First-principles data

CuPd (110)/vanadium nitride (001)
functional: r²SCAN+rVV10
interfacial work of separation: 2.06 J m-2
metal–substrate work of adhesion W_a (not exceeding 2σ_metal): 2.06 J m-2
equilibrium wetting angle θ_eq: 87 degrees
vertical distance across the interface: 2.21 Å

α-SnO, Ga-for-Sn substitution adjacent to a Na-for-Sn substitution
functional: hybrid DFT (HSE06)
remark: shallow levels aren't counted
highest stable charge state: 0 e
q_min (most negative stable charge): -2 e